Computed values

formula, space group, method, result
La2Au4Ga3Al, P-4m2, DFT-r2SCAN, density of states at the Fermi level with spin-orbit coupling 0.52 per eV per atom
YMnIrGe2, "I-4m2, tetragonal", DFT-r2SCAN, density of states at the Fermi level with spin-orbit coupling 0.34 per eV per atom
Ta3Nb4Rh, "P4/mmm, tetragonal", DFT-r2SCAN, density of states at the Fermi level with spin-orbit coupling 0.96 per eV per atom; SOC-corrected cohesive energy 6.78 eV/atom
TiTa5Ru6, "Immm, orthorhombic", DFT-r2SCAN, density of states at the Fermi level with spin-orbit coupling 0.76 per eV per atom; SOC-corrected cohesive energy 7.04 eV/atom